Simulation summary

orthorhombic KNaS3 (space group Cmc21)
functional: r²SCAN + spin-orbit coupling
Eg (r2SCAN+SOC): 1.55 eV

tetragonal Li2HgZrF8 (space group I-4)
functional: r²SCAN + spin-orbit coupling
Eg (r2SCAN+SOC): 4.46 eV

rhombohedral Tl6UO6 (space group R-3)
functional: r²SCAN + spin-orbit coupling
Eg (r2SCAN+SOC): 1.85 eV

orthorhombic Ca3SnH2 (space group Cmcm)
functional: r²SCAN + spin-orbit coupling
Eg (r2SCAN+SOC): 0.36 eV

tetragonal Ca3Ga2Sn2SiO12 (space group I41/acd)
functional: r²SCAN + spin-orbit coupling
Eg (r2SCAN+SOC): 3.82 eV

pyrite platinum diphosphide
functional: r²SCAN + spin-orbit coupling
Eg (r2SCAN+SOC): 1.31 eV

C19H12INO (space group P21)
functional: r²SCAN + spin-orbit coupling
Eg (r2SCAN+SOC): 2.70 eV

monoclinic Na3AcBi2S6 (space group C2/m)
functional: r²SCAN + spin-orbit coupling
Eg (r2SCAN+SOC): 1.98 eV

monoclinic In4IBrCl2 (space group P2/m)
functional: r²SCAN + spin-orbit coupling
Eg (r2SCAN+SOC): 1.03 eV

monoclinic C16H15BrN2O2 (space group Cc)
functional: r²SCAN + spin-orbit coupling
Eg (r2SCAN+SOC): 1.58 eV

monoclinic PbTeF6 (space group P21/c)
functional: r²SCAN + spin-orbit coupling
Eg (r2SCAN+SOC): 4.71 eV

Cs3K2CuSb2 (space group R-3m)
functional: r²SCAN + spin-orbit coupling
Eg (r2SCAN+SOC): 1.58 eV

tetragonal AgGaGeSe4 (space group I-4)
functional: r²SCAN + spin-orbit coupling
Eg (r2SCAN+SOC): 1.63 eV
measured: AgGaGeSe4 (tetragonal): band gap 2.27 eV

AgSb(SO4)2 (space group R-3)
functional: r²SCAN + spin-orbit coupling
Eg (r2SCAN+SOC): 3.67 eV

trigonal CsKCd2Sb2 (space group P-3m1)
functional: r²SCAN + spin-orbit coupling
Eg (r2SCAN+SOC): 0.36 eV

triclinic C26H16N8O2 (space group P-1)
functional: r²SCAN + spin-orbit coupling
Eg (r2SCAN+SOC): 0.30 eV

Be2(BO3)(OH)·H2O (space group Cc)
functional: r²SCAN + spin-orbit coupling
Eg (r2SCAN+SOC): 6.26 eV

As4Se2S3 (space group C2/c)
functional: r²SCAN + spin-orbit coupling
Eg (r2SCAN+SOC): 0.90 eV

orthorhombic scandium(III) molybdate
functional: r²SCAN + spin-orbit coupling
Eg (r2SCAN+SOC): 4.05 eV

monoclinic Cs3NaTh2S6 (space group C2/m)
functional: r²SCAN + spin-orbit coupling
Eg (r2SCAN+SOC): 3.11 eV

tetragonal CsCaH2F (space group P4/mmm)
functional: r²SCAN + spin-orbit coupling
Eg (r2SCAN+SOC): 3.51 eV

monoclinic LiInTeSe (space group Cc)
functional: r²SCAN + spin-orbit coupling
Eg (r2SCAN+SOC): 1.75 eV

tetragonal Y2Cu2O2TeSe (space group P4mm)
functional: r²SCAN + spin-orbit coupling
Eg (r2SCAN+SOC): 1.43 eV

cubic Rb2MgSnCl6 (space group Fm-3m)
functional: r²SCAN + spin-orbit coupling
Eg (r2SCAN+SOC): 3.37 eV